Computed values

According to r²SCAN, Ag4SnSb (space group P4/mmm) has a volume of 20.4 Å³/atom.